DFT results

ordered MgS0.5Te0.5 (R3m) by r2SCAN50 -> theoretical largest energy gap near the Fermi level 4.558 eV, theoretical gap between the highest occupied and lowest unoccupied levels 4.558 eV
Ti2Sn (P6_3/mmc), at a temperature of 600 K by DFT-r2SCAN (remark: metallic, and in good metals electrons carry most of the heat; the lattice part leaves out scattering by electrons, so may be too high) -> lattice thermal conductivity 6.1 W/m-K, isotopically pure lattice thermal conductivity 6.3 W/m-K, phonon thermal conductivity for a grain size of 100 nm 4.8 W/m-K, lattice component of thermal diffusivity 2.7 mm²/s, CV per unit volume 2.23 MJ/(m³ K), anharmonic phonon line width in % of frequency (heat-capacity-weighted average) 1.8
RuAl(110)/wurtzite-type GaN(10−10) by r2SCAN+rVV10 (remark: this method failed its lab check) -> ideal work of separation (W_sep) 2.33 J m-2, W_adh (upper limit 2 × metal surface energy) 2.33 J m-2, contact angle 98 degrees
BaCuBr5 (C2/c) by r2SCAN+rVV10 shifted to the HSE06 gap -> theoretical excess of the optical onset over the energy gap 0.52 eV, E_onset (direct absorption, α = 10/μm) 1.20 eV, α at 589 nm (direct transitions only) 41 per μm, theoretical maximum power conversion efficiency of a 0.5 μm thick solar cell from direct absorption 13.7 %
NH4VO(PO4)·H2O (P2_1) by r2SCAN+U+rVV10 shifted to the HSE06 gap -> 589 nm index of refraction with vibration direction nearly normal to (001) 1.63, refractive index at 589 nm for light polarized along b 1.68, index of refraction at 589 nm along a principal axis tilted 8° from a 1.79
Ag9Si2O8(NO3) (P1) by DFT-r2SCAN -> 2p-projected electron count per O site in the occupied bands 5.0, band center ε_2p − E_VBM of occupied O states -3.95 eV
P63/mmc RhTe(10-10) on Pm-3m SrTiO3(110) by r2SCAN+rVV10 with HSE06 band edges (remark: this method failed a lab check: a barrier's change between two metals on one substrate) -> electron Schottky barrier 1.56 eV, hole Schottky barrier 1.77 eV
PtSc2ZrO6 (C2/m) by DFT-r2SCAN -> theoretical VBM–CBM gap 1.48 eV
AlGeSe (R-3m) by r2SCAN+rVV10 -> Al RMS displacement per axis at 0 K 0.054 angstrom, Ge RMS displacement per axis at 0 K 0.043 angstrom, Se RMS displacement per axis at 0 K 0.045 angstrom
HfMo2O8 (P-31c), neutral O vacancy, site 12i at 0.05 0.36 0.8, O-rich by r2SCAN+rVV10 -> unrelaxed defect formation energy 5.08 eV, total moment difference (final − initial) 0.0 μB
PrNdO2S (P3m1) by DFT-r2SCAN (remark: 4f levels left out) -> E above hull 1 meV per atom, density ρ 6.12 g/cm3
ordered Mg1.5Zn4.5Au (Immm) by DFT-r2SCAN -> total DOS at the Fermi energy calculated with SOC 0.27 per eV per atom
Ca2MoO5 (C2), at 300 K by DFT-r2SCAN -> cutoff frequency for 50% of the phonon heat transport 61 cm-1, cutoff frequency for 90% of the phonon heat transport 235 cm-1
Ta2Co (I4/mcm), Na dopant on a Ta site, 1 out of 16 by DFT-r2SCAN -> a-axis lattice constant 6.075 angstrom, c 4.999 angstrom, average distance from the dopant site to its 15 nearest neighbors 2.999 angstrom, relative change in volume per atom 0.532 %
In3Te2Se (I4/mmm) by r2SCAN+rVV10 -> total DOS at the Fermi energy calculated with SOC 0.47 per eV per atom
La13Gd3O24 (C2) by DFT-r2SCAN -> magnetic polarization J 0.11 T
P-3m1 Co2AlSi2(11-20) on P63/mmc InGaO3(10-12), fit 3 by r2SCAN+rVV10 -> shortest nearest-neighbor distance across the interface 1.69 angstrom, interface dipole (ID) -0.664 eV
RbBO2 (R-3c) by DFT-r2SCAN -> highest polar LO phonon frequency 1495 cm-1
US4Cl (P-1) by r2SCAN+rVV10 -> hole effective mass along [100] 1.2 m_0
TlScSe2 (R-3m) by r2SCAN and r2SCAN+rVV10 -> highest polar LO phonon frequency 296 cm-1
GaAlBi (P21/m) by DFT-r2SCAN -> position of the reflectivity dip 490 nm, R at the reflectance dip 66 %
GeAsSe(001) covered by B(01-12) by r2SCAN+rVV10 -> separation work 1.86 J m-2, shortest nearest-neighbor distance across the interface 2.01 angstrom, interface dipole (ID) -0.09 eV
Ca2N on top of GaN(0001) by r2SCAN with HSE06 band edges (remark: this method failed its lab check) -> electron Schottky barrier 1.55 eV, hole Schottky barrier 1.61 eV
Hg2CdTe3 (Cc), at a temperature of 300 K by r2SCAN+rVV10 -> lattice thermal conductivity 0.53 W/m-K, isotopically pure lattice thermal conductivity 0.53 W/m-K, phonon thermal conductivity for a grain size of 100 nm 0.41 W/m-K, lattice component of thermal diffusivity 0.45 mm²/s, CV per unit volume 1.17 MJ/(m³ K), anharmonic phonon line width in % of frequency (heat-capacity-weighted average) 6.4